First-principles data

Calculations on Br6 Ce1 Y1 (space group C2/m, no. 12) with r2SCAN+rVV10 yield an energy above hull (E_hull) of 64 meV per atom, an E_coh of 4.29 eV/atom and a density of 4.21 g/cm^3. With r2SCAN, we obtain for pyrochlore Cd2Sb2O7 an energy above hull (E_hull) of 0.0 meV per atom, an E_coh of 4.01 eV/atom, a density of 7.06 g/cm^3 and a formation energy with SOC of -1.538 eV/atom. With r2SCAN+rVV10, we obtain for Na1 Se4 Tl2 U1 (space group P2/m, no. 10) an energy above hull (E_hull) of 17 meV per atom, an E_coh of 3.87 eV/atom, a density of 7.20 g/cm^3 and a formation energy with SOC of -1.016 eV/atom. Calculations on C16H14O2 (space group P21212, no. 18) with r2SCAN+rVV10 yield an energy above hull (E_hull) of 174 meV per atom, an E_coh of 5.18 eV/atom and a density of 1.36 g/cm^3.